First-principles data

IrPt3Zn4 in P4/mmm by DFT-r2SCAN -> colour CIELAB (L*) 81, colour CIELAB (a*) 3, colour CIELAB (b*) 6, colour CIELAB (C*) 7
niningerite (MgS) by revPBE+D3 -> theoretical least direct gap 4.24 eV
SrGeSe$_{2}$ in No. 31 by r2SCAN+rVV10 -> energy above hull 114 meV/atom, cohesive energy 4.07 eV/atom, density 4.84 g/cm³
ZnGaON in Pmc21, at 300 K by DFT-r2SCAN -> frequency below which heat is carried (50%) 64 cm-1, frequency below which heat is carried (90%) 164 cm-1
Ag$_{4}$Bi$_{2}$O$_{5}$ in No. 52, at 300 K by DFT-r2SCAN -> frequency below which heat is carried (50%) 27 cm-1, frequency below which heat is carried (90%) 302 cm-1
Rb6MnI8 in R-3 by r2SCAN+U+rVV10 -> field gradient Vzz (Rb) -1.29 ×10²¹ V/m², field gradient's asymmetry (Rb) 0.97, quadrupole coupling size (Rb) 4.18 MHz, highest NQR line (Rb) 2.39 MHz, field gradient Vzz (Mn) 0.00 ×10²¹ V/m²
SrCO$_{3}$ (101) grown on Zr$_{3}$GeO$_{8}$ (001) by r2SCAN+rVV10 with HSE06 band edges -> valence offset (film less substrate) 0.46 eV, conduction offset (film less substrate) 1.15 eV
HoYAc2O6 in P21/c by DFT-r2SCAN -> mean electron effective mass 0.37 m_e